Simulation summary

EAM (force field) predicts that NiAg4Fe5 [Pmmm] has a mean atomic volume of 14 A^3/atom. DFT-r2SCAN predicts that GaLa3O6 [Cmc21] has a calculated band-gap energy of 4.5 eV. DFT-r2SCAN predicts that Cu3CoIr4Sr8 [R3m] (remark: doubtful) has an E_f of -0.2 eV atom⁻¹. r²SCAN+rVV10 gives Rh(111)/single-layer PtSe2 an unrelaxed W_sep of 1.90 J m-2, an equilibrium interlayer distance deq of 2.21 Å, a work function Φ of the contact of 5.22 eV and a vacuum level change (sheet-covered minus bare surface) of -0.115 eV. r²SCAN+rVV10 with HSE06 band edges gives cadmium-site indium in Cd4Se3S [Pmn21] (lattice site 2a (0 0.83 0.48), growth environment most favourable for its incorporation) a midgap formation energy of -0.48 eV. DFT-r2SCAN gives YRbS4 [P4/nbm] (temp. 300 K) a single-grain lattice thermal conductivity κl (a axis, 100 nm grain) of 2.9 W/m-K, a b-axis κph within one 100 nm crystallite of 2.9 W/m-K and a lattice thermal conductivity along the c axis within a single 100 nm grain of 0.98 W/m-K. DFT-r2SCAN gives Ir4TaSr2Ge3 [P-4m2] an average interband ε₂ between 800 and 2500 nm of 24. r²SCAN+rVV10 gives AgBaTeCl [P4/nmm] an energy spacing of the two uppermost valence bands of 0.00 eV. DFT-r2SCAN gives HfSrSiO5 [C2/c] an effective mass of electrons of 0.87 m_e. r²SCAN+rVV10 gives niobium trisulfide-HP [P21/m] an elastic constant C44 of 36.3 GPa, an elastic constant C55 of 26.1 GPa, an elastic constant C66 of 22.3 GPa, an elastic constant C15 of 4.3 GPa, an elastic constant C25 of 6.3 GPa and an elastic constant C35 of 12.8 GPa. DFT-r2SCAN predicts that Ga2CoSe4 [I-4] has a Pugh ratio (K/G) of 1.65, a longitudinal sound velocity of 3.94 km/s, a transverse wave speed cT of 2.28 km/s, a mean acoustic wave velocity of 2.53 km/s, a Debye temp. of 262 K and a lower limit of lattice thermal conductivity of 0.57 W/m-K. DFT-r2SCAN predicts that In5PtIrLa [Imm2] has a mean atomic volume of 23 A^3/atom. r²SCAN with HSE06 band edges predicts that a vacancy on the tin sublattice in Sn7Ti3O20 [Cmmm] (position 4l, fractional coordinates 0, 0.5, 0.1, optimal growth conditions for incorporating the defect) has an E_form at the VBM (q = +2) of 6.07 eV, an E_form at the VBM (q = +1) of 5.78 eV, an E_form at the VBM (q = 0) of 7.11 eV, an E_form at the VBM (q = -1) of 8.48 eV and an E_form at the VBM (q = -4) of 12.79 eV. DFT-HSE06 gives Ba2CN2Br2 [C2/m] (-1.5% (001) biaxial strain) a calculated band-gap energy of 5.1 eV. DFT-r2SCAN gives Zn6Fe [Fm-3m] a bulk elastic modulus of 95 GPa. r²SCAN + SOC predicts that SnAuLa [P63mc] (remark: The undoped crystal's own electrons and holes change the coefficient by 10 μV/K or more up to 10²⁰ per cm³ at 300 K, up to 10²⁰ at 600 K and up to 10²⁰ at 900 K, and the second set's often at heavier doping and lower temperature too. Those values, of which some even have their sign reversed, hang on the overlap, and on giving electrons and holes the same relaxation time. r2SCAN can close a real gap) has an a-axis Seebeck coefficient αa (undoped, T = 300 K) of -12 uV/K, an a-axis Seebeck coefficient αa (undoped, T = 600 K) of -5 uV/K, an a-axis Seebeck coefficient αa (undoped, T = 900 K) of 16 uV/K, an undoped thermopower at 300 K with ∇T along c of -80 uV/K, an undoped thermopower at 600 K with ∇T along c of -51 uV/K and an undoped thermopower at 900 K with ∇T along c of -28 uV/K. r²SCAN with HSE06 band edges predicts that ErAs on AlN(0001) (remark: this method failed its lab check; 4f levels left out) has an n-type SBH of 3.35 eV and a p-type SBH of 2.26 eV. r²SCAN+U gives CoZnCaF6 [P-31c] a max. phonon frequency of 494 cm-1, a highest longitudinal-optic mode frequency at the Brillouin zone centre of 494 cm-1, a phonon band centre of 256 cm-1, a Debye temperature θD from the average phonon frequency of 492 K, a largest gap in the vibrational density of states (VDOS) of 0 cm-1 and a zero-point energy of 47.7 meV/atom. r²SCAN + SOC gives electrons in TlBSe3 [Cc] (remark: The undoped crystal's own electrons and holes change the coefficient by 10 μV/K or more up to 10¹⁸ per cm³ at 900 K, and the second set's often at heavier doping and lower temperature too. Those values hang on the gap, and on giving electrons and holes the same relaxation time. r2SCAN usually makes a gap too narrow. HSE06 gives these bands a gap of 1.56 eV) a thermopower S with 1e+18 carriers/cm³ at 900 K of -594 uV/K, a thermopower S with 1e+19 carriers/cm³ at 900 K of -413 uV/K, a thermopower S with 1e+20 carriers/cm³ at 900 K of -227 uV/K and a thermopower S with 1e+21 carriers/cm³ at 900 K of -84 uV/K. r²SCAN+rVV10 shifted to the HSE06 gap gives C12H16Br2CuN8 [C2/c] a n (λ = 589 nm, E at 4° to c) of 1.71, a refractive index nb at 589 nm of 1.74 and a refractive index at 589 nm nearly normal to the bc plane of 1.78. r²SCAN+rVV10 gives amorphous Si75Y25 oxide (remark: a learned potential made the glass) a material density of 3.033 g/cm^3, a Young's modulus of 73.166 GPa, a cation coordination number (mean) of 4.591, an average bond length d_avg of 1.859 Å and a ΔE_form of -3.174 eV atom⁻¹. DFT-r2SCAN gives Pt2LaSi2 [P4/nmm] a resistivity–mean free path product along the worst axis of 42.1 ×10⁻¹⁶ Ω m². SG4 predicts that ThSrCl6 [R-3] has a lowest q = 0 optical phonon frequency ν_opt (minus sign if imaginary) of 48.96 cm-1. HSEsol predicts that InTi4N2S [P-6m2] (-1.2% (11-20) biaxial strain) has a D(E) averaged from about 0.2 eV below to about 0.2 eV above EF of 0.370 states/eV per atom, a total energy per atom referenced to zero strain of 4.608 meV/atom and a mean in-plane stress σ∥ (positive = tensile) of -4.909 GPa.